Computed values

ScVCo in Imma, #74 | DFT-r2SCAN | Im ε_inter at ħω = 3 eV: 18 | Im ε_inter at ħω = 5 eV: 8.1